First-principles data

| Compound | System | Theory | Defect formation enthalpy with the Fermi energy at midgap [eV] |
|---|---|---|---|
| A-lanthanum oxide | native O interstitial, optimal growth conditions for forming the defect | r²SCAN with HSE06 band edges | 0.44 |